First-principles data

Calculations on wurtzite cadmium selenide [No. 186] with PBE+D3 yield a calculated smallest direct gap of 0.605 eV. As measured, it has a band gap of 1.74 eV (300 K).
Calculations on a sheet of HfPtS2Se2 with HSE06 hybrid DFT yield a calculated bandgap energy of 1.19 eV.
Calculations on tetragonal RaGaReN4 [No. 82] with HSE06 hybrid DFT yield a calculated E_g (direct) of 3.51 eV.
Calculations on trigonal Li5Pd4 [No. 164] with PBEsol with the coupling to phonons yield an electronic specific heat coefficient γ of 6.76 mJ/(mol K²).